Simulation summary

| Compound | Symmetry | Method | Result | experiment |
|---|---|---|---|---|
| MgZnS2 | Cm | r2SCAN meta-GGA | E above hull 28 meV atom⁻¹; cohesion energy 3.57 eV/atom; density 3.02 g/cc | - |
| NaBiCd2O4 | I-4m2 | r2SCAN meta-GGA | E above hull 58 meV atom⁻¹; cohesion energy 3.42 eV/atom; density 7.96 g/cc; ΔH_f (incl. SOC) -1.251 eV/atom | - |
| KLuPo2 | P63/mmc | r2SCAN+rVV10 | E above hull 8 meV atom⁻¹; cohesion energy 3.88 eV/atom; density 7.23 g/cc; ΔH_f (incl. SOC) -1.170 eV/atom | - |
| UMoO4 | Cmmm | r2SCAN+U | E above hull 18 meV atom⁻¹; density 8.14 g/cc | - |
| lithium metatantalate | P-1 | r2SCAN meta-GGA | E above hull 63 meV atom⁻¹; cohesion energy 6.49 eV/atom; density 6.39 g/cc; ΔH_f (incl. SOC) -2.881 eV/atom | LiTaO3 (R3c): density = 7450 kg/m³, or 7.45 g/cm³ (single crystal, trigonal 3m); LiTaO3 (hexagonal, R3c): formation enthalpy = -1419.2 kJ/mol (298 K) |
| iodine(III) chloride | P21/c | r2SCAN+rVV10 | E above hull 0.0 meV atom⁻¹; cohesion energy 1.70 eV/atom; density 3.22 g/cc; ΔH_f (incl. SOC) -0.358 eV/atom | ICl3 (P-1): formation enthalpy = -90 kJ/mol (298 K); ICl3 (triclinic, P-1): density = 3.12 g/cm³ |
| BaSrF4 | I41/amd | r2SCAN meta-GGA | E above hull 14 meV atom⁻¹; cohesion energy 5.42 eV/atom; density 4.64 g/cc | - |
| KCeMgBr6 | P-31c | r2SCAN+U | E above hull 31 meV atom⁻¹; density 3.50 g/cc | - |